First-principles data

TiMoCN (P4/mmm, #123); PBEsol; volume per atom 9.8 Å³ per atom